Simulation summary

- monoclinic As₂Te₃(201)/cubic GaSb(110) heterointerface: r2SCAN+rVV10 with HSE06 band edges valence offset (film less substrate) -0.53 eV, conduction offset (film less substrate) -0.48 eV
- HfSn₃S₆Se₂ [C2/m], neutral Fᵢ center, 24-atom supercell: hybrid DFT (HSE06) calculated widest gap near the Fermi level 0.967 eV, calculated gap between filled and empty levels 0.000 eV
- Mg₆Zn₂Ga [Immm]: DFT (r2SCAN) (remark: metallic, and in good metals electrons carry most of the heat) bulk over shear modulus 2.44, longitudinal sound speed 4.83 km/s, transverse sound speed 2.49 km/s, mean sound speed 2.79 km/s, Debye temperature 306 K, minimum lattice thermal conductivity 0.74 W/(m K)
- (0001)-oriented Sc₆O surface [P3̄1m], outermost layer 3 Sc, subsurface O: DFT (r2SCAN) work function 3.79 eV
- CaMg3GeN4 [Cm]: hybrid DFT (HSE06) calculated least direct gap 2.34 eV, calculated band gap with spin-orbit coupling 2.32 eV
- D019 Mn3Ga [P63/mmc]: DFT (r2SCAN) net moment 0.96 μB per atom [experimental value: saturation moment per atom 0.015 μB (Ni3Sn type (D0_19), 0 K, from saturation magnetization)]
- baddeleyite-type NbON [P21/c], interstitial O: r2SCAN with HSE06 band edges unpaired electrons (charge +4) 0.00, unpaired electrons (charge +3) 1, unpaired electrons (charge +2) 0.00, unpaired electrons (charge +1) 1, unpaired electrons (charge 0) 0.00, unpaired electrons (charge -2) 0.00
- Ga(010)/monolayer Sb₂Te₃: r2SCAN+rVV10 unrelaxed work of separation 0.663 J/m², spacing 2.46 Å, work function of the contact 4.88 eV, change of vacuum level on adding the sheet -0.474 eV
- a-Sb₁₁Se₈₂S₇: r2SCAN+rVV10 (remark: a learned potential made the glass) mean Born charge (S) -0.67 e, mean Born charge (Sb) 2.73 e, mean Born charge (Se) -0.29 e
- PtSeS [P2/m], P2/m chemical order, 58% hetero-pairs: r2SCAN+D3(BJ) energy relative to the P2/m order with 67% unlike pairs 1.853 meV/atom
- hexagonal Nb₂GaC(0001)/cubic MgS(100) interface: r2SCAN+rVV10 (remark: this method failed a lab check: work of separation) work of separation 1.80 J/m²
- beta-TiCu₄, neutral V_Ti center, Ti-rich limit: DFT (r2SCAN) unrelaxed formation energy 2.41 eV, change of net moment 0.0 μB
- BaFeF6 [I4/mmm]: r2SCAN+U energy of formation -2.89 eV per atom
- Sr2AgAu7 [P-4m2]: DFT (r2SCAN) electrons per atom (filled shells, Ag 4d) 9.9, band centre from the Fermi level (filled shells, Ag 4d) -4.66 eV, electrons per atom (filled shells, Au 5d) 9.8, band centre from the Fermi level (filled shells, Au 5d) -4.48 eV
- Li₁₇In₂₁O₄₀ [P1]: DFT (r2SCAN) net moment 0.00 μB per atom
- TiV₅Ru₆ [Immm]: r2SCAN with spin–orbit coupling spin magnetisation 0.27 T